Calculated properties

With r2SCAN meta-GGA, we obtain for La4CoAg (space group C2/c) a cell volume (Z = 4) of 712.8 Å³.

Calculations on Cs2BrI (space group P4/mmm) with BLYP yield a volume of the conventional unit cell of 232.5 Å³ and a number of formula units Z of 1.

Calculations on YGaTeO6 (space group P-31c) with HSE06 hybrid DFT yield a volume of the conventional unit cell (18 atoms) of 219.8 Å³ and a volume per atom of 12.21 Å³.

Calculations on Ir2MoO7 (space group Cmc21) with r2SCAN+rVV10 yield a unit-cell volume of 445.6 Å³ and a number of atoms in the cell of 40.